Computed values

Calculations on MoTc4Si3 in I4/mcm (spin-orbit: if heavy) with r²SCAN with the coupling to phonons yield an electronic heat capacity coefficient calculated with r2SCAN, after any correction for spin-orbit interaction of 38.03 mJ/(mol K²). Calculations on La2Ni5B4 in C2/m with r²SCAN with the coupling to phonons yield an electronic heat capacity coefficient calculated with r2SCAN, after any correction for spin-orbit interaction of 15.06 mJ/(mol K²). With r²SCAN with the coupling to phonons, we obtain for AsS2 in P-3m1 (spin-orbit: if heavy) an electronic heat capacity coefficient calculated with r2SCAN, after any correction for spin-orbit interaction of 6.30 mJ/(mol K²). Calculations on NiSi2 in Fm-3m (spin-orbit: if heavy) with r²SCAN with the coupling to phonons yield an electronic heat capacity coefficient calculated with r2SCAN, after any correction for spin-orbit interaction of 2.44 mJ/(mol K²). With Eliashberg theory (on r²SCAN's linear response, with PBEsol's spin-orbit correction), we obtain for TaNi5Zn2 in I4/mmm an electronic heat capacity coefficient calculated with r2SCAN, after any correction for spin-orbit interaction of 6.76 mJ/(mol K²), a superconducting transition temperature from anisotropic Eliashberg theory in r2SCAN, including any correction for spin-orbit coupling of 0.0 K, an electron-phonon mass enhancement parameter λ of 0.18, an isotropic Migdal–Eliashberg critical temperature of 0.0 K, a λ × mean-squared phonon energy from r2SCAN (SOC correction included, if any) of 75 meV² and an α²F-weighted log-average phonon energy from r2SCAN, including any correction for SOC of 17.1 meV.